Within r²SCAN, Sr12MgAg6 (space group Im-3, #204) is found to have a logarithmic volume derivative of the magnetic moment of -1.53 and a B of 18.8 GPa. Within HSE, Gd2TiO5 (space group P2_1/c, #14) (remark: the magnetic order is undecided) is found to have a largest local moment of 6.87 μB, a net magnetization of 0.00 T and an energetic preference for ferromagnetism over the lowest-lying alternative ordering of -2 meV per magnetic atom. Na3Sc3CrO8 (space group R-3m, #166) was studied in HSE, where its calculated E_gap equals 2.70 eV. Within r2SCAN+rVV10, Ac2SiCl2 (space group P-3m1, #164) is found to have a volume of 31.4 Å³ per atom. Sc2ZrNiCu2In3 (space group Amm2, #38) was studied in r²SCAN, where its unscreened plasma energy of the conduction electrons equals 2.71 eV, its minimum unscreened ħω_p over polarizations equals 1.21 eV, its lowest plasmon excitation energy equals 13.44 eV, its localized surface plasmon resonance quality factor −ε_1/ε_2 at 633 nm equals 0.01, its total solar absorptance of an opaque surface equals 45 % and its visible light transmission (VLT) through a 10 nm film equals 24 %. Within GGA-PBEsol, Li2CaOTe (space group P4/mmm, #123) (lattice parameters set to Li2CaOSe values) is found to have a calculated E_gap of 1.42 eV. Within r²SCAN, Hf2ZrGaN (space group Cmcm, #63) is found to have a principal EFG component V_zz at the Hf site of 10.2 ×10²¹ V/m², a η of the EFG at Hf of 0.17, an abs(C_Q) for Hf of 829 MHz, a highest NQR transition frequency for Hf of 177 MHz, a principal EFG component V_zz at the Zr site of 12.7 ×10²¹ V/m² and a η of the EFG at Zr of 0.14. ZrCoGe (space group Pnma, #62) was studied in r²SCAN, where its ħω_p equals 2.32 eV, its root-mean-square Fermi velocity equals 2.18 ×10⁵ m/s, its ρ_0λ product equals 21.7 ×10⁻¹⁶ Ω m², its lowest plasma frequency ω_p equals 2.06 eV, its plasma frequency along the direction where it is highest equals 2.54 eV and its ρλ product along the best axis equals 18.9 ×10⁻¹⁶ Ω m². Fe8Ni(101) (space group I4/mmm, #139) was studied in r²SCAN, where its electron work function equals 4.00 eV. BaCuCrF7 (space group Cc, #9) was studied in r2SCAN+U, where its E_form equals -3.07 eV atom⁻¹. CdC2H3PO3·H2O (space group Pmn2_1, #31) was studied in r2SCAN and r2SCAN+rVV10 (remark: signs depend on the cell's orientation), where its electro-optical coefficient r33 equals 1.79 pm/V, its electro-optical coefficient r23 equals -0.83 pm/V, its electro-optical coefficient r13 equals 0.81 pm/V, its electro-optical coefficient r51 equals 0.13 pm/V and its electro-optical coefficient r42 equals 0.04 pm/V. F(O) in olivine magnesium orthogermanate (Wyckoff 8d, x = 0.16, y = 0.52, z = 0.27, optimal growth conditions for forming this defect) was studied in r2SCAN with HSE06 band edges (remark: further charges may be stable), where its defect formation energy of the +1 charge state for E_F at the valence band edge equals -2.24 eV, its defect formation energy of the 0 charge state for E_F at the valence band edge equals 2.02 eV and its defect formation energy of the -1 charge state for E_F at the valence band edge equals 6.21 eV.